Calculated properties

La8PtP3Te4 (R-3m); r2SCAN+rVV10; net spin magnetisation including spin-orbit coupling: 1.78 μB per formula unit
Ag3ThI8 (R-3m); r2SCAN+rVV10; net spin magnetisation including spin-orbit coupling: 0.60 μB per formula unit
AlBiY$_{4}$ (F$\bar{4}$3m); DFT (r2SCAN); net spin magnetisation including spin-orbit coupling: 0.82 μB per formula unit
Sn$_{2}$Y$_{6}$Zn (P$\bar{6}$2m); DFT (r2SCAN); net spin magnetisation including spin-orbit coupling: 4.30 μB per formula unit
Ba6RhPt (Amm2); r2SCAN+rVV10; net spin magnetisation including spin-orbit coupling: 0.47 μB per formula unit
O$_{24}$P$_{6}$SnV$_{5}$ (P1); r2SCAN+U; net spin magnetisation including spin-orbit coupling: 3.00 μB per formula unit